Computed values

compound & symmetry & method & result \\
\hline
monoclinic GaIn$_5$N$_6$ & #8 & DFT (PBE) & cell volume (Z = 2) 367.6 Å³ \\
ScAg4Zn5 & P4/mmm & r2SCAN meta-GGA & cell volume (10 atoms) 160.7 Å³ \\
ordered chalcopyrite zinc tin phosphide & - & DFT (PBEsol) & cell volume (Z = 4) 356.8 Å³ \\
monoclinic CSi$_3$ & #8 & HSE06 hybrid DFT & cell volume (16 atoms) 231.3 Å³; volume per atom 14.46 Å³ \\